DFT results

According to PET-MAD-S 1.6 (machine-learned potential), TiRuCN (R3m) has a volume of the unit cell (hexagonal axes, Z = 3) of 123.8 Å³ and a volume per atom of 10.31 Å³.

At the r2SCAN+D3(BJ) level, W4SSe6Te (Cm) shows a volume of the unit cell of 500.1 Å³ and a number of atoms in the cell of 24.

At the MS-B86bl level, NbW2CoAl2 (Pmma) shows a volume of the unit cell of 176.5 Å³ and a number of atoms in the cell of 12.

According to HSE06 hybrid DFT, wurtzite GaSb (P63mc) has a volume of the unit cell of 115.5 Å³, a number of formula units Z of 2 and a volume per atom of 28.88 Å³.

According to AM05, Li2CdGeS4 (I-42m) has a volume of the unit cell (Z = 2) of 340.2 Å³ and a volume per atom of 21.26 Å³.

According to r2SCAN meta-GGA, MnRuAs2 (Pmn2_1) has a volume of the unit cell (8 atoms) of 125.7 Å³.

At the HSE06 hybrid DFT level, Cu6ZnGe (P-6m2) shows a volume of the unit cell of 100.6 Å³, a number of atoms in the cell of 8 and a volume per atom of 12.58 Å³.

At the DFT-LDA level, cadmium(II) oxide (P4_2/mnm) shows a volume of the unit cell of 131.3 Å³ and a number of formula units Z of 4.

At the GGA-PBEsol level, Ti4CoIr3Ge4 (Pm) shows a volume of the unit cell of 175.3 Å³ and a number of atoms in the cell of 12.

According to GGA-PBEsol, CoNiAs (P4/nmm) has a volume of the unit cell (6 atoms) of 72.00 Å³.

At the GGA-PBE level, Ga3PAs2 (I-4m2) shows a volume of the unit cell of 272.8 Å³, a number of formula units Z of 2 and a volume per atom of 22.73 Å³.

According to HISS, Mg3SnS4 (P4/mmm) has a volume of the unit cell (Z = 1) of 156.3 Å³.